Calculated properties

When hole-type charge carriers in cristobalite-like GeSe₂ (I4̄2d) is calculated with PBEsol on HSE06 bands with spin–orbit coupling, the drift mobility at 300 K (a) is 48 cm²/(V s) and the drift mobility at 300 K (c) is 88 cm²/(V s).
When holes in geikielite (MgTiO3) (R-3) is calculated with PBEsol on HSE06 bands with spin–orbit coupling (remark: At their thermal speed the carriers would travel less than 0.5 nm between collisions, so transport in bands, which the calculation assumes, doesn't hold), the drift mobility at 300 K (a) is 3.1 cm²/(V s) and the drift mobility at 300 K (c) is 2.5 cm²/(V s).
We ran PBEsol on HSE06 bands with spin–orbit coupling on hole-type charge carriers in α-SeSn (Pnma) (remark: The mobility isn't shown to be converged with the carriers' mesh of wavevectors; Its two meshes differ by a factor of 1.5 or more, so the mobility and what follows from it may be far off) and found that its drift mobility at 300 K is 150 cm²/(V s), its weighted mobility at 300 K is 150 cm²/(V s), its diffusion coefficient at 300 K is 3.9 cm²/s, its momentum relaxation time at 300 K is 29 fs, its conductivity mass at 300 K is 0.33 m_e and its density of states mass of all valleys at 300 K is 0.99 m_e.
We ran PBEsol on HSE06 bands with spin–orbit coupling on holes in rock-salt YN (Fm-3m) and found that its drift mobility at 300 K is 190 cm²/(V s), its weighted mobility at 300 K is 160 cm²/(V s), its diffusion coefficient at 300 K is 4.9 cm²/s, its momentum relaxation time at 300 K is 62 fs, its acoustic branches share of resistance to nearest 5 percent is 5 and its conductivity mass at 300 K is 0.58 m_e.